{"compound": "BaAg2GeSeS3", "space_group": "P1", "method": "r²SCAN+rVV10", "energy above hull [meV/atom]": 2, "cohesive energy [eV/atom]": 3.98, "density [g/cm³]": 5.18}
{"compound": "MgAg2SiS4", "space_group": "I-4, tetragonal", "method": "HSE", "bulk modulus [GPa]": 59}
{"compound": "MoCo8", "space_group": "I4/mmm, tetragonal", "method": "GGA-PBEsol", "bulk modulus [GPa]": 250}
{"compound": "barium indate", "space_group": "C2/c, monoclinic", "system": "neutral missing Ba atom (site 2 of 2), 36 atoms/cell", "method": "r²SCAN", "mean outward shift of the defect site's first shell of neighbours [Å]": 0.091, "largest shift of a host atom [Å]": 0.283}
{"compound": "δ-NbN (100) on top of monoclinic MgV2O6 (201)", "method": "r²SCAN+rVV10 with HSE06 band edges", "remark": "this method failed a lab check: a barrier's change between two metals on one substrate", "electron barrier [eV]": 0.448, "hole barrier [eV]": 3.53}
{"compound": "Cs2KFeF6 double perovskite", "method": "r²SCAN+U", "gap slope with pressure [meV/GPa]": -13.7, "calculated gap slope with log volume [eV]": 0.55, "calculated least direct gap slope with log volume [eV]": -1.85, "log moment slope with log volume": 0.00, "hydrostatic bulk modulus [GPa]": 40.0}
{"compound": "Co5Ni2Rh", "space_group": "Pmmn, orthorhombic", "method": "r²SCAN", "volume [Å³ per atom]": 11.1}
{"compound": "MnTiO4", "space_group": "P21/c, monoclinic", "method": "HSE", "calculated band gap [eV]": 2.39}